Calculated properties

Crystal  Symmetry  System  Method  Remark  Result  experiment
LiAgF2  C2/m  -  r2SCAN  -  electron density-of-states effective mass 1.2 m0; effective conduction band density of states (300 K) 3.3e+19 cm⁻³; hole eff. mass 2.0 m0; hole DOS effective mass 6.3 m0; hole effective density of states (Nv) at 300 K 4e+20 cm⁻³; energy separation ΔE to the next valence band 1.05 eV  -
germanium(II) sulfide  Imm2  -  r2SCAN+rVV10  elastically unstable  C44 -11.6 GPa; C55 35.0 GPa; C66 -8.2 GPa  -
Sn2BiNbO6  R3  +4.5% uniaxial strain along [11-20]  rev-vdW-DF2  -  volume per atom 17.7 A^3/atom  -
Ba3In8Al6Si6O35F2  C2  -  r2SCAN  -  volume per atom 13.8 A^3/atom  -
AgGeF6  P-1  at 300 K  r2SCAN  -  median speed of heat-carrying phonons along the lowest-κ direction 1.9 km/s; median relaxation time of heat-carrying phonons along the lowest-κ direction 5.7 ps  -
LaIr2Al3  C2/m  -  r2SCAN  -  average atomic basin volume of lanthanum from Bader analysis 20.8 Å3; average atomic basin volume of iridium from Bader analysis 33.8 Å3; average atomic basin volume of aluminum from Bader analysis 7.4 Å3  -
Cu2AuIn4  R-3m  -  r2SCAN  -  interband ε_2 at 0.5 eV 68; interband ε_2 at 0.75 eV 61; interband ε_2 at 1 eV 49; interband ε_2 at 1.25 eV 36; interband ε_2 at 1.5 eV 27; interband ε_2 at 2 eV 19  -
YHfRu2  P4/mmm  -  r2SCAN  -  electric field gradient (EFG) V_zz at ruthenium nuclei 1.04 ×10²¹ V/m²; asymmetry parameter η of the Ru EFG tensor 0.00; magnitude of C_Q(Ru) 11.5 MHz; highest Ru NQR frequency 3.46 MHz  -
magnesium diselenite  Pbcn  -  r2SCAN  -  electric field gradient (EFG) V_zz at magnesium nuclei -0.46 ×10²¹ V/m²; asymmetry parameter η of the Mg EFG tensor 0.34; magnitude of C_Q(Mg) 2.20 MHz; highest Mg NQR frequency 0.646 MHz; electric field gradient (EFG) V_zz at selenium nuclei -37.3 ×10²¹ V/m²; asymmetry parameter η of the Se EFG tensor 0.49  -
Pb2NbO2(SeO3)2Cl  P21  S at the Cl position (S_Cl), in the growth that favours it most  r2SCAN with HSE06 band edges  further charges may be stable  formation energy with the Fermi level at midgap 3.87 eV  -
ordered Rb0.5Li0.5Br  Immm  -  PBEsol  -  wavenumber of the lowest-lying optical phonon at the Brillouin zone centre (negative if imaginary) 21.57 1/cm; mean electronic dielectric constant ε_∞ 2.815; directionally averaged long-wavelength refractive index 1.678  -
RbLaIn2Cl6  R3  +1.6% biaxial strain in the (10-10) plane  r2SCAN  -  c-axis length 19.48 angstrom; crystal density 3.049 g cm⁻³; average nearest-neighbor distance ⟨d_NN⟩ 2.886 angstrom; shortest La nearest-neighbour distance 2.775 angstrom; longest La bond length in the first coordination shell 2.833 angstrom; relative change in the (10-10) interplanar spacing -2.140 %  -
Mg2Al4Si5O18  Cccm  O vacancy, site 16m at 0.08 0.06 0.15, in the growth that favours it most  r2SCAN with HSE06 band edges  -  formation energy at the VBM for charge state +2 -4.24 eV; formation energy at the VBM for charge state +1 -0.59 eV; formation energy at the VBM for charge state 0 1.76 eV; formation energy at the VBM for charge state -1 8.61 eV  -
Nb3GaN  Cmcm  -1.6% biaxial strain in the (001) plane  PBEsol  -  volume per atom 14.0 A^3/atom  -
Ba3Sn2P4  P21/c  Sn vacancy defect (Vac_Sn), site 4e at 0.35 0.62 0.41  r2SCAN+rVV10 with HSE06 band edges  further charges may be stable  full width at half maximum of the emission band at 300 K for hole capture at charge 0 0.32 eV  -
AuGa2  Ibam  -  HSE03  -  theoretical band-gap energy 0.00 eV  AuGa2 (CaF2 type, Fm-3m): band gap 0 eV (a metal, no gap)